Task: estimate the r²SCAN result for the (100) surface of Co4Ni3 [Immm] (3.6 Å film).
Answer: surface energy γ 2.56 J m⁻²

Task: estimate the r2SCAN+U result for the (310) surface of GdVO4 [I41/amd].
Answer: surface energy γ 0.77 J m⁻²

Task: estimate the r²SCAN result for Sc$_3$Cu$_2$Ga(10-10) [P-3m1].
Answer: surface energy γ 1.54 J m⁻²

Q: What does PET-OMat-S (machine-learned potential) give for In$_2$TeS$_4$(1 0 0) [I4/m] (7.3 Å film)?
A: The surface energy γ is 0.16 J m⁻².

Task: estimate the r2SCAN+rVV10 result for the (101) surface of V5Ge3 [I4/mcm].
Answer: surface energy γ 2.08 J m⁻²

Q: What does r²SCAN give for the (111) surface of LaSnBi [Cmcm]?
A: The surface energy γ is 0.75 J m⁻².

Task: estimate the r²SCAN result for the (010) surface of Pb3SSe2 [P21/m] (8.5 Å film).
Answer: surface energy γ 0.30 J m⁻²

Task: estimate the r²SCAN result for the (100) surface of Mg13Co [C2/m] (ending in Mg over 2 Mg).
Answer: surface energy γ 0.76 J m⁻²

Task: estimate the r2SCAN+rVV10 result for CdSc$_2$Se$_4$(1 1 0) [Fd-3m] (terminated by half a layer of Sc over Se).
Answer: surface energy γ 0.99 J m⁻²

Task: estimate the r²SCAN result for the (111) surface of Sr3WO6 [Cc].
Answer: surface energy γ 0.99 J m⁻²

Q: What does r²SCAN give for Sr$_2$ScIrO$_6$(0 0 1) [C2/m] (terminated by half a layer of Sc over O)?
A: The surface energy γ is 1.67 J m⁻².

Task: estimate the r2SCAN+rVV10 result for CdSe(10-12) [P6$_3$mc] (remark: may be polar).
Answer: surface energy γ 0.78 J m⁻²

Task: estimate the r²SCAN result for KVTeO$_6$(0001) [P-31c] (remark: may be polar).
Answer: surface energy γ 0.79 J m⁻²

Task: estimate the r²SCAN result for Th$_4$TiGe$_4$MoN$_{14}$(0 1 0) [Cm] (remark: perhaps lowered by a distortion).
Answer: surface energy γ 2.28 J m⁻²

Q: What does r²SCAN give for Sr$_2$Pd$_3$P$_3$(1 0 0) [Immm] (terminated by Sr$_2$Pd$_3$P$_3$ over Sr$_2$Pd$_3$P$_3$)?
A: The surface energy γ is 1.13 J m⁻².

Q: What does SG4 give for Sc$_2$NiIn$_2$Sn$_4$(1 1 0) [Cmmm] (12.4 Å film) (remark: doubtful: it includes the strain energy of another functional's geometry)?
A: The surface energy γ is 1.07 J m⁻².

Q: What does r2SCAN+rVV10 give for SnTe$_3$(0 1 2) [P2$_1$/m]?
A: The surface energy γ is 0.35 J m⁻².

Q: What does r²SCAN give for the (110) surface of TiFeOsSi [F-43m] (no spin)?
A: The surface energy γ is 2.84 J m⁻².

Task: estimate the r2SCAN+U result for SrPbTi$_2$O$_6$(1 0 0) [Amm2].
Answer: surface energy γ 1.04 J m⁻²

Task: estimate the r²SCAN result for the (102) surface of GdCoC [P42/mmc].
Answer: surface energy γ 1.82 J m⁻²

Q: What does r2SCAN+rVV10 give for Tl$_2$Sb$_4$S(0001) [P-3m1]?
A: The surface energy γ is 0.20 J m⁻².

Task: estimate the r²SCAN result for B2 ScIr(1 1 1).
Answer: surface energy γ 2.32 J m⁻²

Task: estimate the r²SCAN result for the (112) surface of Sr2LaGaV2O9 [C2].
Answer: surface energy γ 1.05 J m⁻²

Q: What does PET-OMAD-S (machine-learned potential) give for the (100) surface of CdZnSe2 [Pmn21] (8.2 Å film)?
A: The surface energy γ is 0.29 J m⁻².

Task: estimate the r²SCAN result for the (211) surface of Nb6AuSb [Pm-3].
Answer: surface energy γ 1.96 J m⁻²

Q: What does r2SCAN+rVV10 give for the (110) surface of antifluorite Rb2O [Fm-3m] (ending in half a plane of Rb2O over Rb2O)?
A: The surface energy γ is 0.35 J m⁻².

Q: What does LDA give for CoGaGe(1 1 0) [F-43m] (11.8 Å film) (remark: doubtful: it includes the strain energy of another functional's geometry)?
A: The surface energy γ is 1.45 J m⁻².

Q: What does r²SCAN give for Ba$_2$ZnF$_6$(3 1 1) [Cmce] (terminated by half a layer of F over 2 F and 2 F)?
A: The surface energy γ is 0.45 J m⁻².

Q: What does r²SCAN give for the (0001) surface of Ca5MgZn8O2N8 [P63mc]?
A: The surface energy γ is 0.62 J m⁻².

Q: What does r²SCAN give for the (312) surface of Sc3IrSi3 [Pnma]?
A: The surface energy γ is 1.70 J m⁻².

Task: estimate the r2SCAN+rVV10 result for SrMg$_2$Se$_4$(1 0 3) [Immm].
Answer: surface energy γ 0.45 J m⁻²

Task: estimate the r²SCAN result for Cr$_3$N$_2$(0001) [R-3c] (terminated by N over 3 Cr).
Answer: surface energy γ 1.89 J m⁻²